Nb3Ru3Ir2 (Pmmm, orthorhombic) by r²SCAN -> imaginary part of the interband dielectric function at 3 eV 30, imaginary part of the interband dielectric function at 5 eV 14
TaNi5Cu2 (I4/mmm, tetragonal) by r²SCAN -> imaginary part of the interband dielectric function at 0.5 eV 59, imaginary part of the interband dielectric function at 0.75 eV 56, imaginary part of the interband dielectric function at 1 eV 55, imaginary part of the interband dielectric function at 1.25 eV 38, imaginary part of the interband dielectric function at 1.5 eV 41, imaginary part of the interband dielectric function at 2 eV 33
LaYAl3 (Cmcm) by r²SCAN -> imaginary part of the interband dielectric function at 0.5 eV 40, imaginary part of the interband dielectric function at 0.75 eV 47, imaginary part of the interband dielectric function at 1 eV 26, imaginary part of the interband dielectric function at 1.25 eV 22, imaginary part of the interband dielectric function at 1.5 eV 22, imaginary part of the interband dielectric function at 2 eV 14
Sr3Ir2Zn4 (C2/m, monoclinic) by r²SCAN -> imaginary part of the interband dielectric function at 0.5 eV 68, imaginary part of the interband dielectric function at 0.75 eV 34, imaginary part of the interband dielectric function at 1 eV 26, imaginary part of the interband dielectric function at 1.25 eV 23, imaginary part of the interband dielectric function at 1.5 eV 20, imaginary part of the interband dielectric function at 2 eV 15